DFT results

r2SCAN with spin–orbit coupling run on KSb2(PO4)(SO4)2 (#2), free holes (remark: The holes are so heavy that they may hop rather than move in bands, which the calculation assumes) finished: thermoelectric power (TEP) at 900 K with doping of 1e+18 per cubic centimetre = 784 μV/K, thermoelectric power (TEP) at 900 K with doping of 1e+19 per cubic centimetre = 586 μV/K, thermoelectric power (TEP) at 900 K with doping of 1e+20 per cubic centimetre = 387 μV/K, thermoelectric power (TEP) at 900 K with doping of 1e+21 per cubic centimetre = 187 μV/K
HSE06 with spin–orbit coupling run on BaAuSeF (#67), free holes finished: thermoelectric power (TEP) at 900 K with doping of 1e+18 per cubic centimetre = 566 μV/K, thermoelectric power (TEP) at 900 K with doping of 1e+19 per cubic centimetre = 368 μV/K, thermoelectric power (TEP) at 900 K with doping of 1e+20 per cubic centimetre = 176 μV/K, thermoelectric power (TEP) at 900 K with doping of 1e+21 per cubic centimetre = 76 μV/K
r2SCAN with spin–orbit coupling run on silver gold fluoride Ag5AuF6 (#12), free holes (remark: The undoped crystal's own electrons and holes change the coefficient by 10 μV/K or more up to 10¹⁸ per cm³ at 600 K and up to 10²⁰ at 900 K, and the second set's often at heavier doping and lower temperature too. Those values, of which some even have their sign reversed, hang on the gap, and on giving electrons and holes the same relaxation time. r2SCAN usually makes a gap too narrow. HSE06 gives these bands a gap of 1.76 eV) finished: thermoelectric power (TEP) at 900 K with doping of 1e+18 per cubic centimetre = -225 μV/K, thermoelectric power (TEP) at 900 K with doping of 1e+19 per cubic centimetre = 70 μV/K, thermoelectric power (TEP) at 900 K with doping of 1e+20 per cubic centimetre = 400 μV/K, thermoelectric power (TEP) at 900 K with doping of 1e+21 per cubic centimetre = 221 μV/K
HSE06 with spin–orbit coupling run on cesium lithium sulfate (#62), conduction-band electrons finished: thermoelectric power (TEP) at 900 K with doping of 1e+18 per cubic centimetre = -550 μV/K, thermoelectric power (TEP) at 900 K with doping of 1e+19 per cubic centimetre = -353 μV/K, thermoelectric power (TEP) at 900 K with doping of 1e+20 per cubic centimetre = -170 μV/K
HSE06 with spin–orbit coupling run on calcium gallium germanide CaGaGe (#194), conduction-band electrons finished: thermoelectric power (TEP) at 900 K with doping of 1e+18 per cubic centimetre = -43 μV/K, thermoelectric power (TEP) at 900 K with doping of 1e+19 per cubic centimetre = -43 μV/K, thermoelectric power (TEP) at 900 K with doping of 1e+20 per cubic centimetre = -44 μV/K, thermoelectric power (TEP) at 900 K with doping of 1e+21 per cubic centimetre = -45 μV/K
HSE06 with spin–orbit coupling run on Na2UTe2O10 (#12), free holes (remark: The holes are so heavy that they may hop rather than move in bands, which the calculation assumes) finished: thermoelectric power (TEP) at 900 K with doping of 1e+18 per cubic centimetre = 881 μV/K, thermoelectric power (TEP) at 900 K with doping of 1e+19 per cubic centimetre = 683 μV/K, thermoelectric power (TEP) at 900 K with doping of 1e+20 per cubic centimetre = 485 μV/K, thermoelectric power (TEP) at 900 K with doping of 1e+21 per cubic centimetre = 286 μV/K
r2SCAN with spin–orbit coupling run on CaSbAsO6 (#163), free holes (remark: The holes are so heavy that they may hop rather than move in bands, which the calculation assumes) finished: thermoelectric power (TEP) at 900 K with doping of 1e+18 per cubic centimetre = 901 μV/K, thermoelectric power (TEP) at 900 K with doping of 1e+19 per cubic centimetre = 703 μV/K, thermoelectric power (TEP) at 900 K with doping of 1e+20 per cubic centimetre = 504 μV/K, thermoelectric power (TEP) at 900 K with doping of 1e+21 per cubic centimetre = 307 μV/K
r2SCAN with spin–orbit coupling run on Zr2N2Se (P63/mmc), electrons (remark: The undoped crystal's own electrons and holes change the coefficient by 10 μV/K or more up to 10¹⁹ per cm³ at 900 K, and the second set's often at heavier doping and lower temperature too. Those values hang on the gap, and on giving electrons and holes the same relaxation time. r2SCAN usually makes a gap too narrow) finished: thermoelectric power (TEP) at 900 K with doping of 1e+18 per cubic centimetre = -286 μV/K, thermoelectric power (TEP) at 900 K with doping of 1e+19 per cubic centimetre = -385 μV/K, thermoelectric power (TEP) at 900 K with doping of 1e+20 per cubic centimetre = -206 μV/K, thermoelectric power (TEP) at 900 K with doping of 1e+21 per cubic centimetre = -70 μV/K
HSE06 with spin–orbit coupling run on copper magnesium titanium selenide Cu2MgTiSe4 (#121), conduction-band electrons finished: thermoelectric power (TEP) at 900 K with doping of 1e+18 per cubic centimetre = -734 μV/K, thermoelectric power (TEP) at 900 K with doping of 1e+19 per cubic centimetre = -536 μV/K, thermoelectric power (TEP) at 900 K with doping of 1e+20 per cubic centimetre = -342 μV/K, thermoelectric power (TEP) at 900 K with doping of 1e+21 per cubic centimetre = -168 μV/K
r2SCAN with spin–orbit coupling run on Li3AuS2 (Ibam), holes finished: thermoelectric power (TEP) at 900 K with doping of 1e+18 per cubic centimetre = 667 μV/K, thermoelectric power (TEP) at 900 K with doping of 1e+19 per cubic centimetre = 469 μV/K, thermoelectric power (TEP) at 900 K with doping of 1e+20 per cubic centimetre = 278 μV/K, thermoelectric power (TEP) at 900 K with doping of 1e+21 per cubic centimetre = 108 μV/K
r2SCAN with spin–orbit coupling run on strontium carbide Sr2C3 (#43), free holes (remark: The undoped crystal's own electrons and holes change the coefficient by 10 μV/K or more up to 10¹⁸ per cm³ at 900 K, and the second set's often at heavier doping and lower temperature too. Those values hang on the gap, and on giving electrons and holes the same relaxation time. r2SCAN usually makes a gap too narrow. HSE06 gives these bands a gap of 1.70 eV) finished: thermoelectric power (TEP) at 900 K with doping of 1e+18 per cubic centimetre = 707 μV/K, thermoelectric power (TEP) at 900 K with doping of 1e+19 per cubic centimetre = 531 μV/K, thermoelectric power (TEP) at 900 K with doping of 1e+20 per cubic centimetre = 335 μV/K, thermoelectric power (TEP) at 900 K with doping of 1e+21 per cubic centimetre = 153 μV/K
HSE06 with spin–orbit coupling run on copper platinum rhodium sulfide CuPtRhS4 (#74), conduction-band electrons finished: thermoelectric power (TEP) at 900 K with doping of 1e+18 per cubic centimetre = -673 μV/K, thermoelectric power (TEP) at 900 K with doping of 1e+19 per cubic centimetre = -487 μV/K, thermoelectric power (TEP) at 900 K with doping of 1e+20 per cubic centimetre = -293 μV/K, thermoelectric power (TEP) at 900 K with doping of 1e+21 per cubic centimetre = -124 μV/K